DFT results

## Cd3ZnSn2O8 (Pm), neutral Zn-on-Sn antisite (site 2 of 2), 28-atom cell, from the pure elements
vdW-DF2 results
remark: doubtful: it includes the strain energy of another functional's geometry
defect formation energy: 3.10 eV

## N6Sc5Ti (C2/m, No. 12), neutral vacant N site, 8j, frac. coords. 0.24 0.34 0.74, μ_N at the N-rich limit
r²SCAN results
defect formation energy: 4.14 eV